Computed values

r2SCAN predicts that ScYCF2 (P3m1, trigonal) has a unit cell volume of 66.55 Å³ and a number of formula units Z of 1.